Computed values

rhombohedral GST-427 (R-3m, No. 166), 121Sb nuclear gamma resonance (NGR) spectrum; r2SCAN+rVV10; δ(Sb) relative to InSb: -5.99 mm/s
CeSbTe (P4/nmm), 121Sb Mössbauer spectrum; r2SCAN+rVV10; δ(Sb) relative to InSb: -1.05 mm/s; e²qQ for Sb: 18.79 mm/s; EFG Vzz (Sb): -42.9 ×10²¹ V/m²; asymmetry parameter of the electric field gradient at Sb: 0.00
trigonal BaYb2Sb2 (P-3m1, No. 164), 121Sb nuclear gamma resonance (NGR) spectrum; r2SCAN+rVV10; δ(Sb) relative to InSb: 1.52 mm/s; e²qQ for Sb: -0.73 mm/s; EFG Vzz (Sb): 1.67 ×10²¹ V/m²; asymmetry parameter of the electric field gradient at Sb: 0.00
tetragonal CaSnSb2 (I4/mcm, No. 140), 121Sb nuclear gamma resonance (NGR) spectrum; r2SCAN+rVV10; δ(Sb) relative to InSb: -0.82 mm/s; e²qQ for Sb: 14.49 mm/s; EFG Vzz (Sb): -33.0 ×10²¹ V/m²; asymmetry parameter of the electric field gradient at Sb: 0.20
tetragonal Au6SnSb (I4/mmm, No. 139), 121Sb nuclear gamma resonance (NGR) spectrum; r²SCAN; δ(Sb) relative to InSb: -3.20 mm/s; e²qQ for Sb: 3.78 mm/s; EFG Vzz (Sb): -8.63 ×10²¹ V/m²; asymmetry parameter of the electric field gradient at Sb: 0.05
tetragonal ScRh2Sb (I4/mmm, No. 139), 121Sb nuclear gamma resonance (NGR) spectrum; r²SCAN; δ(Sb) relative to InSb: 2.72 mm/s; e²qQ for Sb: -1.31 mm/s; EFG Vzz (Sb): 3.00 ×10²¹ V/m²; asymmetry parameter of the electric field gradient at Sb: 0.00
monoclinic Sb2C4O5F12 (C2/c, No. 15), 121Sb nuclear gamma resonance (NGR) spectrum; r2SCAN+rVV10; δ(Sb) relative to InSb: 9.02 mm/s; e²qQ for Sb: 5.35 mm/s; EFG Vzz (Sb): -12.2 ×10²¹ V/m²; asymmetry parameter of the electric field gradient at Sb: 0.34
trigonal K3CmSb2O6 (P-3m1, No. 164), 121Sb nuclear gamma resonance (NGR) spectrum; r²SCAN; δ(Sb) relative to InSb: 0.51 mm/s; e²qQ for Sb: 13.79 mm/s; EFG Vzz (Sb): -31.4 ×10²¹ V/m²; asymmetry parameter of the electric field gradient at Sb: 0.00